First-principles data

K2CrHf2S6 (C2/m, #12) was studied in DFT-r2SCAN, where its mean spins with what they induce (Cr) equals 4 μB.
Within DFT-r2SCAN, K2MnI5 (I4mm, #107) is found to have a mean spins with what they induce (Mn) of 3.99 μB.
V2SiO4 (Fd-3m, #227) was studied in r²SCAN+U, where its mean spins with what they induce (V) equals 3 μB.
MnAuBr6 (C2/m) was studied in r²SCAN+U+rVV10, where its mean spins with what they induce (Mn) equals 4 μB.
Within DFT-r2SCAN, Sr2CuMnO3S (P4/nmm, #129) is found to have a mean spins with what they induce (Mn) of 4 μB.